r2SCAN predicts that orthorhombic NaZnH3 (space group Pbcm) has a mass of H2 liberated in step 1 per unit mass of starting material of 1.19 %.